Cd1 O6 Si1 Zn3 (R3m); r²SCAN; unit-cell volume (hexagonal axes, Z = 3): 373.1 Å³; volume per atom: 11.31 Å³
Cu1 Ni1 Sn2 (P6̄m2); GGA-PBEsol; volume of the unit cell (Z = 2): 139.6 Å³
Br1 Lu1 S1 (Pnma); r2SCANh; volume of the conventional unit cell (Z = 4): 338.0 Å³
Ag3Sn (Fm-3m); GGA-PBE; unit-cell volume: 313.5 Å³; number of formula units Z: 4
BaSrAgZn (R3m); GGA-PBEsol; conventional cell volume (hexagonal axes, Z = 3): 431.5 Å³
TaNbS4 (P2/m); optB86b-vdW; unit cell volume: 115.0 Å³; number of formula units Z: 1; volume per atom: 19.16 Å³
Al1 Ca2 Nb1 O6 (P2₁/c); GGA-PBEsol; unit cell volume: 219.6 Å³; number of atoms in the cell: 20
Hf1 N3 Ta1 V1 (P3m1); MS2; unit cell volume: 61.38 Å³; number of atoms in the cell: 6
O6 Sr2 Ta1 W1 (I4/m); r²SCAN; volume of the conventional unit cell: 259.2 Å³; number of atoms in the cell: 20
Nb1 Sr1 Te5 W1 (Pm); r²SCAN; volume of the conventional unit cell (32 atoms): 986.2 Å³; volume per atom: 30.82 Å³
V4WCr3N4 (Amm2); MACE-MPA-0 (machine-learned potential); unit cell volume (Z = 2): 243.9 Å³; volume per atom: 10.16 Å³
Ti6N (Cmmm); r²SCAN; unit cell volume: 211.7 Å³; number of formula units Z: 2